First-principles data

## As1 B1 Ta2 in No. 194
DFT-PBE results
volume of the unit cell: 237.6 Å³
number of atoms in the cell: 16
volume per atom: 14.85 Å³